r2SCAN meta-GGA gives the vanadium manganese cobalt silicide VMn$_4$Co$_{10}$Si$_5$ (space group R$\bar{3}$m) a worst-axis resistivity scaling figure of merit ρ$_0$ × λ of 53.2 ×10⁻¹⁶ Ω m² and a spin polarization P of the electric current of 100 %. SOGGA predicts that a (0001)-oriented surface of Co$_3$Ga$_2$Al$_2$ intermetallic (space group R$\bar{3}$m) (19.2 Å thick) has a work function of 4.81 eV. G₀W₀@HSE06 with spin-orbit coupling gives CdIn$_2$GeAs$_4$ (space group I$\bar{4}$2m) an E$_{inv}$ (G0W0, negative for inverted bands) of 0.46 eV and a G0W0 class margin of 0.46 eV. r2SCAN+U predicts that Co$_6$OF$_{11}$ (space group Amm2) has a bulk elastic modulus of 121 GPa. r2SCAN+rVV10 and r2SCAN gives 2H β-gallium(II) selenide a vibrational frequency with the highest IR intensity of 213 1/cm, an integrated intensity of the strongest infrared absorption band of 259 km/mol, an infrared intensity sum of 279 km/mol and a wavenumber of the highest-lying longitudinal polar phonon of 252 1/cm. r2SCAN+rVV10 predicts that CeS$_2$Br$_2$ (space group C2/m) has a density ρ of 4.04 g/cc, a ΔE vs. competing phases of 51 meV per atom and an E$_{coh}$ of 4.22 eV/atom. r2SCAN+rVV10 predicts that C4H4ClN3 (space group P21/c) has an E$_{hull}$ of 247 meV per atom, an E$_{coh}$ of 4.77 eV/atom and a density ρ of 1.61 g/cc. r2SCAN meta-GGA predicts that Ca3Al4Si2 (space group P-62m) has a 3p-projected electron count per Al site in the occupied bands of 2.4, a band center ε_3p − E$_F$ of occupied Al states of -3.40 eV, a 3p-projected electron count per Si site in the occupied bands of 3.6 and a band center ε_3p − E$_F$ of occupied Si states of -2.49 eV. r2SCAN meta-GGA predicts that CaNi6P4 (space group P-6m2) has a principal EFG component V$_{zz}$ at the Ca site of -1.89 ×10²¹ V/m², an EFG asymmetry parameter η at the Ca site of 0.00, an abs(C$_Q$) for Ca of 1.86 MHz and a highest pure quadrupole resonance frequency of calcium of 0.399 MHz. r2SCAN+rVV10 gives the aluminum bismuth arsenide Al$_2$BiAs (space group I$\bar{4}$2d) a phononic thermal conductivity κ$_{ph}$ parallel to the crystallographic a axis at 300 K from the BTE at the r2SCAN level of 20.30 W/m·K, a lattice thermal conductivity along the b axis at 300 K (BTE, r2SCAN) of 20.30 W/m·K, a lattice thermal conductivity along the c axis at 300 K (BTE, r2SCAN) of 17.19 W/m·K, a phonon mean-free-path at a normalised accumulated thermal conductivity of 0.5 at 300 K (Peierls–Boltzmann equation, r²SCAN) of 351.7 nm, an isotopically pure average lattice thermal conductivity at 300 K (r2SCAN, BTE) of 19.26 W/m·K and a τ$_{4ph}$⁻¹/τ$_{tot}$⁻¹ for heat-carrying modes (r2SCAN-BTE, T = 300 K) of 10.7 %. EAM (force field) gives a (110)-oriented surface of Ag$_2$Cu$_7$ intermetallic (space group Immm) (6.3 Å thick) a surface energy of 1.12 J/m2. r2SCAN, against HSE06's band edges gives N$_{\mathrm{O}}$ in BaTi$_4$(PO$_4$)$_6$ (space group R$\bar{3}$) a classical energy barrier to non-radiative capture at the defect of 0.31 eV and an acceptor-related emission peak energy of 1.21 eV. r2SCAN+rVV10 gives amorphous Si59Sr24La17 oxynitride with 34% N (remark: a learned potential made the glass; this method failed its lab check; its conductivities tend to be low) an Allen-Feldman thermal conductivity at 100 K of 0.344 W/m·K, an Allen-Feldman thermal conductivity at 150 K of 0.458 W/m·K, an Allen-Feldman thermal conductivity at 200 K of 0.537 W/m·K, an Allen-Feldman thermal conductivity at 250 K of 0.595 W/m·K, an Allen-Feldman thermal conductivity at 400 K of 0.696 W/m·K and an Allen-Feldman thermal conductivity at 500 K of 0.731 W/m·K. HSE06 hybrid DFT predicts that the lead cadmium selenide Pb$_3$CdSe$_4$ (space group C2/m) has a lowest optical phonon frequency at Γ (imaginary shown as negative) of 44.56 1/cm. r2SCAN+U predicts that Fr2NaMoF6 (space group Fm-3m) has a magnetization of 0.19 T. r2SCAN meta-GGA gives La2Au4Zn3Ge (space group P-4m2) a 5d-projected electron count per La site in the occupied bands of 2.3, a band center ε_5d − E$_F$ of occupied La states of -2.53 eV, a 4f-projected electron count per La site in the occupied bands of 0.2, a band center ε_4f − E$_F$ of occupied La states of -1.91 eV, a 5d-projected electron count per Au site in the occupied bands of 9.7 and a band center ε_5d − E$_F$ of occupied Au states of -5.05 eV. r2SCAN meta-GGA predicts that the calcium nickel indium antimonide Ca$_2$Ni$_4$InSb$_3$ (space group P$\bar{4}$m2) has an avg. Bader charge (Ca) of 1.41 e, an avg. Bader charge (Ni) of -0.43 e, an avg. Bader charge (In) of 0.17 e and an avg. Bader charge (Sb) of -0.42 e. r2SCAN meta-GGA gives GaVO4 (space group F-43m) an E$_f$ of -2.29 eV/atom. r2SCAN meta-GGA predicts that ordered Sr$_{0.5}$Ca$_{0.5}$Co$_2$As$_2$ (space group I422) has a near-Fermi-level density of states (DOS, window half-width ≈ 0.2 eV) of 0.503 states/eV per atom. r2SCAN+U gives BaCoTeO$_6$ (space group C2) (at T = 600 K) a phonon frequency below which 50% of the heat is carried of 62 1/cm and a phonon frequency below which 90% of the heat is carried of 191 1/cm. r2SCAN+rVV10 with HSE06 band edges predicts that the bcc Nb(100)/orthorhombic Gd$_3$NbO$_7$(010) contact (remark: this method failed a lab check: a barrier's change between two metals on one substrate; 4f levels left out) has an electron injection barrier of 0.889 eV and a hole injection barrier of 3.37 eV. r2SCAN meta-GGA predicts that the (116) surface of PaV2Si2C (space group I4/mmm) has a work function of 4.30 eV. r2SCAN meta-GGA gives NaPd$_4$Cd$_8$ intermetallic (space group I4/mmm) an E$_f$ of -0.34 eV/atom. mBEEF predicts that Al$_4$NPAs$_2$ (space group P$\bar{4}$2m) has a calculated band-gap energy of 0.50 eV.